Calculated properties

## NdEr3S6 (P2_1/m)
r2SCAN shifted to the HSE06 gap results
remark: 4f levels left out
calculated blueshift of the absorption onset from the bandgap: 0.68 eV
threshold energy for direct absorption of 10 per micrometer: 3.84 eV
α_direct at λ = 589 nm: 0.047 per μm
theoretical maximum power conversion efficiency of a 0.5 μm thick solar cell from direct absorption: 10.0 %